Calculated properties

Task: estimate the r²SCAN+rVV10 result for C$_{10}$H$_{12}$N$_2$O$_3$S (P$\bar{1}$, #2).
Answer: E above hull 331 meV/atom, atomisation energy per atom 4.64 eV/atom and ρ 1.52 g/cm^3

Q: What does r²SCAN+rVV10 give for C23H15NO (P-1)?
A: The E above hull is 223 meV/atom, the atomisation energy per atom is 5.48 eV/atom and the ρ is 1.46 g/cm^3.

Q: What does r²SCAN give for Mg$_4$MnSe$_5$ (C2/m, #12)?
A: The E above hull is 22 meV/atom, the atomisation energy per atom is 3.62 eV/atom and the ρ is 4.45 g/cm^3.

Q: What does r²SCAN give for Na$_2$LiCe$_3$S$_6$ (C2/m, #12)?
A: The E above hull is 19 meV/atom, the atomisation energy per atom is 4.85 eV/atom and the ρ is 3.81 g/cm^3.